Q: What does DFT-r2SCAN give for Sr2Rh4SnGe3 (P-4m2, No. 115)?
A: The DOS(E_F) (with SOC) is 0.46 per eV per atom.